Computed values

At the r²SCAN+U level, mullite-type Bi₂Fe₂Al₂O₉ shows a density ρ of 6.20 g/cm3 and an energy relative to competing phases of 18 meV per atom.

According to r²SCAN+rVV10, AuBI4 in P-42c has a density ρ of 5.68 g/cm3, an energy relative to competing phases of 60 meV per atom and a cohesive energy of 2.65 eV atom⁻¹.

At the GGA-PBE level, Ru2Cu in P-3m1 shows a density ρ of 11.00 g/cm3, an energy relative to competing phases of 65 meV per atom, a cohesive energy of 5.61 eV atom⁻¹ and an electronic density of states at the Fermi level N(E_F) of 0.76 per eV per atom.

At the r²SCAN level, VMo₃As in P4/nmm shows a density ρ of 8.90 g/cm3, a cohesive energy of 5.05 eV atom⁻¹ and an electronic density of states at the Fermi level N(E_F) of 0.51 per eV per atom.

At the GGA-PBE level, BeCN2 in I-42d shows a density ρ of 2.10 g/cm3 and a cohesive energy of 5.96 eV atom⁻¹.

At the r²SCAN+U level, AgNiF₆ in P1̄ shows a density ρ of 4.74 g/cm3.

At the GGA-PBE level, AlB2-type PuB₂ shows a density ρ of 12.94 g/cm3, an energy relative to competing phases of 3 meV per atom, a cohesive energy of 5.72 eV atom⁻¹ and an electronic density of states at the Fermi level N(E_F) of 1.61 per eV per atom. As measured, PuB2 (P6/mmm) has a density of 12.47 g/cm³ (hexagonal).

At the vdW-DF-cx level, MgAl₂H₈ in P1 shows a density ρ of 1.32 g/cm3 and an energy relative to competing phases of 55 meV per atom. In experiments on MgAl2H8 (P-3m1), the density is 1.1 g/cm³.

According to r²SCAN, Na₂Pb₂O₃ in I2₁3 has a density ρ of 6.97 g/cm3 and a cohesive energy of 3.69 eV atom⁻¹.

At the r²SCAN+rVV10 level, CsBaAs in P4/nmm shows a density ρ of 4.31 g/cm3, an energy relative to competing phases of 50 meV per atom and a cohesive energy of 2.99 eV atom⁻¹.

At the r²SCAN level, Tl₂HgGeSe₄ in I4̄2m shows a density ρ of 7.39 g/cm3, an energy relative to competing phases of -5 meV per atom and a cohesive energy of 2.74 eV atom⁻¹. When it is measured, the density is 7.716 g/cm³ (tetragonal, calculated from X-ray cell).

According to r²SCAN+rVV10, open-framework Si (Si24) in Cmcm has a density ρ of 2.16 g/cm3, an energy relative to competing phases of 119 meV per atom and a cohesive energy of 4.70 eV atom⁻¹. As measured, it has a density of 2.163 g/cm³ (Si24). As measured, Si (Fd-3m) has a cohesive energy of 439 kJ/mol (standard atomisation enthalpy).